monoclinic Cd1 Pb4 S1 Se1 Te3 in Cm, No. 8
functional: GGA-PBEsol
conventional cell volume: 588.9 Å³
number of formula units Z: 2
volume per atom: 29.45 Å³

monoclinic K1 O12 Rb1 Sn2 Ti2 Y2 in P2_1, No. 4
functional: r2SCAN+rVV10
unit cell volume: 522.4 Å³
number of formula units Z: 2

tetragonal BaCrO4 (barium chromate) in I4_1/a, No. 88
functional: r2SCAN+rVV10
unit-cell volume (Z = 4): 369.1 Å³

cubic Ge1 Si7 in P-43m, No. 215
functional: Tersoff (force field)
unit cell volume: 162.7 Å³
number of formula units Z: 1
volume per atom: 20.33 Å³

TaAsP in C2/m
functional: r²SCAN
cell volume: 205.1 Å³
number of atoms in the cell: 12

Sr2Rh5Ge4 in Fmmm
functional: r²SCAN
cell volume V: 831.6 Å³
number of atoms in the cell: 44

rhombohedral Ca1 Cd1 Fe1 O6 Ta1 in R3, No. 146
functional: r2SCAN+U
cell volume (hexagonal axes, 60 atoms): 706.8 Å³
volume per atom: 11.78 Å³

orthorhombic calcium copper telluride (Ca2Cu2Te3) in Pnma, No. 62
functional: r²SCAN
volume of the conventional unit cell: 738.4 Å³
number of formula units Z: 4
volume per atom: 26.37 Å³

hexagonal indium thorium fluoride (In2ThF6) in P-62m, No. 189
functional: r²SCAN
volume of the unit cell (9 atoms): 155.5 Å³

rhombohedral magnesium cadmium zinc oxide (Mg2CdZn4O7) in R3m, No. 160
functional: r²SCAN
unit cell volume (hexagonal axes, 42 atoms): 522.0 Å³

monoclinic Al2 As1 Ga2 N3 in Cm, No. 8
functional: GGA-PBEsol
volume of the conventional unit cell: 216.1 Å³
number of atoms in the cell: 16

rhombohedral titanium vanadium carbide (TiV2C2) in R-3m, No. 166
functional: OFR2
unit cell volume (hexagonal axes): 157.5 Å³
number of formula units Z: 3